Calculated properties

r2SCAN meta-GGA predicts that calcite-type SrCO3 (R-3c) has a cell volume V (hexagonal axes) of 434.0 Å³ and a number of formula units Z of 6.

PET-OMAD-S (machine-learned potential) gives WTeMoO9 (#38) a cell volume V of 336.6 Å³ and a number of atoms in the cell of 24.

MACE-MPA-0 (machine-learned potential) gives CaZnSiGeN4 (#82) a cell volume V of 195.1 Å³ and a number of atoms in the cell of 16.

DFT-LDA predicts that NiB (#63) has a cell volume V (Z = 4) of 60.85 Å³.

r2SCAN meta-GGA predicts that TiRhAs (#62) has a cell volume V (Z = 4) of 179.3 Å³.

HSE06+D3 gives ZnAlSbTe (#160) a cell volume V (hexagonal axes, 12 atoms) of 334.1 Å³ and a volume per atom of 27.84 Å³.

r2SCAN meta-GGA predicts that CuHgTeI (#51) has a cell volume V of 508.6 Å³, a number of atoms in the cell of 16 and a volume per atom of 31.79 Å³.

DFT (PBE) gives InAlPSb (#25) a cell volume V of 111.2 Å³ and a number of formula units Z of 1.

r2SCAN meta-GGA predicts that OsBe3B2 (#44) has a cell volume V of 93.60 Å³ and a number of atoms in the cell of 12.

BLYP predicts that β-NaS (#194) has a cell volume V (8 atoms) of 190.5 Å³.

r2SCAN meta-GGA predicts that zinc-blende ZnS (F-43m) has a cell volume V of 156.6 Å³ and a number of atoms in the cell of 8.

DFT-LDA predicts that HfZrAl (#46) has a cell volume V (12 atoms) of 233.8 Å³.

DFT (PBEsol) gives Sr3Ti2VN6 (#11) a cell volume V of 334.3 Å³ and a number of atoms in the cell of 24.

MACE-MPA-0 (machine-learned potential) predicts that TlF (#225) has a cell volume V of 183.0 Å³, a number of formula units Z of 4 and a volume per atom of 22.87 Å³.

PW91 gives Cd4HgTe5 (#160) a cell volume V (hexagonal axes) of 1091 Å³ and a number of formula units Z of 3.

DFT (PBEsol) gives Zn6TiO8 (#225) a cell volume V (60 atoms) of 620.7 Å³ and a volume per atom of 10.35 Å³.

PET-MAD-S 1.6 (machine-learned potential) gives ordered Ga0.2In0.8N (#119) a cell volume V (20 atoms) of 293.4 Å³.

DFT (PBE) gives NaSrBi (#216) a cell volume V (Z = 4) of 474.6 Å³.

BEEF-vdW predicts that Cs2AgInCl6 double perovskite (#225) has a cell volume V (40 atoms) of 1263 Å³.

r²SCAN+rVV10 predicts that In6IBr5 (#12) has a cell volume V of 814.3 Å³ and a number of formula units Z of 2.

r2SCAN meta-GGA predicts that WO3 (Cc) has a cell volume V of 540.2 Å³ and a number of formula units Z of 8.

DFT (PBE) gives B1 PbTe a cell volume V (Z = 4) of 286.8 Å³.

r²SCAN+D3(BJ)-ATM gives chalcopyrite MgSiP2 a cell volume V of 329.9 Å³ and a number of atoms in the cell of 16.

DFT (PBE) predicts that NbWO5 (#26) has a cell volume V (14 atoms) of 250.7 Å³ and a volume per atom of 17.91 Å³.

r2SCAN meta-GGA gives BaCa(CO3)2 (R-3) a cell volume V (hexagonal axes, 30 atoms) of 425.4 Å³.

r2SCAN meta-GGA gives CaCu3Si2 (#194) a cell volume V of 188.9 Å³ and a number of atoms in the cell of 12.

optB88-vdW gives BaGeN2 (#129) a cell volume V of 129.6 Å³ and a number of formula units Z of 2.

PET-MAD-S 1.6 (machine-learned potential) predicts that BaSrZr2O6 (#123) has a cell volume V of 145.3 Å³, a number of formula units Z of 1 and a volume per atom of 14.53 Å³.

DFT (PBEsol) predicts that Ti2CoPd2Si4 (P-3m1) has a cell volume V (9 atoms) of 136.9 Å³ and a volume per atom of 15.22 Å³.

SevenNet-0 (machine-learned potential) predicts that CuGeAsTe (#160) has a cell volume V (hexagonal axes) of 303.8 Å³, a number of formula units Z of 3 and a volume per atom of 25.32 Å³.

DFT-LDA gives Al2Ga2P3As (P3m1) a cell volume V of 163.4 Å³, a number of formula units Z of 1 and a volume per atom of 20.42 Å³.

r2SCAN meta-GGA gives TiMn3 (#8) a cell volume V of 339.1 Å³, a number of formula units Z of 6 and a volume per atom of 14.13 Å³.